First-principles data

Crystal, Symmetry, Functional, Lowest Γ-point phonon frequency excluding acoustic modes (imaginary reported as negative) [cm^-1]
Cd6Zn2Se5Te3, P3m1, r2SCAN, 16.15
ordered AlAs0.8Sb0.2, "Imm2, no. 44", GFN1-xTB (tight binding), -28.32